{"compound": "HgGa2Br6", "space_group": "C2/c", "method": "r2SCAN+rVV10", "average QTAIM charge of Hg [e]": 0.05, "average QTAIM charge of Ga [e]": 1.37, "average QTAIM charge of Br [e]": -0.47}
{"compound": "Hf2NbCo2", "space_group": "Immm", "method": "r2SCAN meta-GGA", "average QTAIM charge of Hf [e]": 1.38, "average QTAIM charge of Nb [e]": 0.26, "average QTAIM charge of Co [e]": -1.52}
{"compound": "Ca2CuP2", "space_group": "C2/m", "method": "r2SCAN meta-GGA", "average QTAIM charge of Ca [e]": 1.42, "average QTAIM charge of Cu [e]": -0.11, "average QTAIM charge of P [e]": -1.36}
{"compound": "InICl2", "space_group": "P-1", "method": "r2SCAN+rVV10", "average QTAIM charge of In [e]": 1.56, "average QTAIM charge of I [e]": -0.35, "average QTAIM charge of Cl [e]": -0.61}
{"compound": "Ba3Mg4Ag4", "space_group": "Immm", "method": "r2SCAN meta-GGA", "average QTAIM charge of Ba [e]": 1.13, "average QTAIM charge of Mg [e]": 1.11, "average QTAIM charge of Ag [e]": -1.96}
{"compound": "Na3AlS3", "space_group": "P2_1/c", "method": "r2SCAN meta-GGA", "average QTAIM charge of Na [e]": 0.86, "average QTAIM charge of Al [e]": 2.34, "average QTAIM charge of S [e]": -1.64}
{"compound": "La2ScPd3Ga4", "space_group": "P-4m2", "method": "r2SCAN meta-GGA", "average QTAIM charge of La [e]": 1.53, "average QTAIM charge of Sc [e]": 1.46, "average QTAIM charge of Pd [e]": -1.14, "average QTAIM charge of Ga [e]": -0.28}
{"compound": "ScZn4Ga2", "space_group": "Cmmm", "method": "r2SCAN meta-GGA", "average QTAIM charge of Sc [e]": 1.53, "average QTAIM charge of Zn [e]": -0.05, "average QTAIM charge of Ga [e]": -0.67}
{"compound": "Ti3V2P3", "space_group": "P6_3/mcm", "method": "r2SCAN meta-GGA", "average QTAIM charge of Ti [e]": 1.23, "average QTAIM charge of V [e]": 0.86, "average QTAIM charge of P [e]": -1.80}
{"compound": "La4Cu3Zn", "space_group": "Pmm2", "method": "r2SCAN meta-GGA", "average QTAIM charge of La [e]": 1.06, "average QTAIM charge of Cu [e]": -1.09, "average QTAIM charge of Zn [e]": -0.98}
{"compound": "CoNi", "space_group": "P-6m2", "method": "r2SCAN meta-GGA", "average QTAIM charge of Co [e]": 0.10, "average QTAIM charge of Ni [e]": -0.10}
{"compound": "Mg2ZrAg3", "space_group": "P4/mmm", "method": "r2SCAN meta-GGA", "average QTAIM charge of Mg [e]": 1.55, "average QTAIM charge of Zr [e]": 1.28, "average QTAIM charge of Ag [e]": -1.46}
{"compound": "Ba2Pt4Ga3Sn", "space_group": "P-4m2", "method": "r2SCAN meta-GGA", "average QTAIM charge of Ba [e]": 1.31, "average QTAIM charge of Pt [e]": -1.15, "average QTAIM charge of Ga [e]": 0.48, "average QTAIM charge of Sn [e]": 0.53}
{"compound": "SrCoZnGe2", "space_group": "I-4m2", "method": "r2SCAN meta-GGA", "average QTAIM charge of Sr [e]": 1.37, "average QTAIM charge of Co [e]": 0.00, "average QTAIM charge of Zn [e]": 0.14, "average QTAIM charge of Ge [e]": -0.76}
{"compound": "Ti5Co6In", "space_group": "Cmmm", "method": "r2SCAN meta-GGA", "average QTAIM charge of Ti [e]": 1.35, "average QTAIM charge of Co [e]": -1.11, "average QTAIM charge of In [e]": -0.04}
{"compound": "BaPt2", "space_group": "P6/mmm", "method": "r2SCAN meta-GGA", "average QTAIM charge of Ba [e]": 1.38, "average QTAIM charge of Pt [e]": -0.69}
{"compound": "MgFe4As12", "space_group": "Im-3", "method": "r2SCAN meta-GGA", "average QTAIM charge of Mg [e]": 1.62, "average QTAIM charge of Fe [e]": 0.34, "average QTAIM charge of As [e]": -0.25}
{"compound": "Ba2MgIn", "space_group": "Cmcm", "method": "r2SCAN meta-GGA", "average QTAIM charge of Ba [e]": 0.99, "average QTAIM charge of Mg [e]": 0.46, "average QTAIM charge of In [e]": -2.44}
{"compound": "Ag14Sn2Te9", "space_group": "P-1", "method": "r2SCAN+rVV10", "average QTAIM charge of Ag [e]": 0.15, "average QTAIM charge of Sn [e]": 0.66, "average QTAIM charge of Te [e]": -0.38}
{"compound": "Ta3W5", "space_group": "P4/mmm", "method": "r2SCAN meta-GGA", "average QTAIM charge of Ta [e]": 0.73, "average QTAIM charge of W [e]": -0.44}
{"compound": "Ra2LaBiO6", "space_group": "R-3", "method": "r2SCAN meta-GGA", "average QTAIM charge of Ra [e]": 1.62, "average QTAIM charge of La [e]": 2.10, "average QTAIM charge of Bi [e]": 2.56, "average QTAIM charge of O [e]": -1.32}
{"compound": "CsRbSnS3", "space_group": "C2/m", "method": "r2SCAN+rVV10", "average QTAIM charge of Cs [e]": 0.82, "average QTAIM charge of Rb [e]": 0.83, "average QTAIM charge of Sn [e]": 1.55, "average QTAIM charge of S [e]": -1.07}
{"compound": "AgRhF5", "space_group": "C2/c", "method": "r2SCAN meta-GGA", "average QTAIM charge of Ag [e]": 1.04, "average QTAIM charge of Rh [e]": 1.92, "average QTAIM charge of F [e]": -0.59}
{"compound": "CsMoP2O7", "space_group": "P2_1/c", "method": "r2SCAN+U", "average QTAIM charge of Cs [e]": 0.91, "average QTAIM charge of Mo [e]": 2.15, "average QTAIM charge of P [e]": 3.88, "average QTAIM charge of O [e]": -1.55}
{"compound": "CaMn2P2", "space_group": "P-3m1", "method": "r2SCAN meta-GGA", "average QTAIM charge of Ca [e]": 1.45, "average QTAIM charge of Mn [e]": 0.89, "average QTAIM charge of P [e]": -1.61}
{"compound": "Sc8CoAu2", "space_group": "C2/m", "method": "r2SCAN meta-GGA", "average QTAIM charge of Sc [e]": 1.28, "average QTAIM charge of Co [e]": -3.65, "average QTAIM charge of Au [e]": -3.31}
{"compound": "Ag3Au2Bi2", "space_group": "C2/m", "method": "r2SCAN meta-GGA", "average QTAIM charge of Ag [e]": 0.05, "average QTAIM charge of Au [e]": -0.52, "average QTAIM charge of Bi [e]": 0.44}
{"compound": "TlPuBr4", "space_group": "C2/m", "method": "r2SCAN+rVV10", "average QTAIM charge of Tl [e]": 0.71, "average QTAIM charge of Pu [e]": 1.91, "average QTAIM charge of Br [e]": -0.66}
{"compound": "YZn3Sb3", "space_group": "P63/mmc", "method": "r2SCAN+rVV10", "average QTAIM charge of Y [e]": 1.74, "average QTAIM charge of Zn [e]": 0.37, "average QTAIM charge of Sb [e]": -0.95}
{"compound": "Ni3V2S8", "space_group": "Pbam", "method": "r2SCAN meta-GGA", "average QTAIM charge of Ni [e]": 0.55, "average QTAIM charge of V [e]": 1.55, "average QTAIM charge of S [e]": -0.59}
{"compound": "Sr2Zn4AlSn3", "space_group": "P-4m2", "method": "r2SCAN meta-GGA", "average QTAIM charge of Sr [e]": 1.38, "average QTAIM charge of Zn [e]": -0.26, "average QTAIM charge of Al [e]": 0.29, "average QTAIM charge of Sn [e]": -0.67}
{"compound": "LaZrTaIr2", "space_group": "I-4m2", "method": "r2SCAN meta-GGA", "average QTAIM charge of La [e]": 1.48, "average QTAIM charge of Zr [e]": 1.50, "average QTAIM charge of Ta [e]": 1.07, "average QTAIM charge of Ir [e]": -2.03}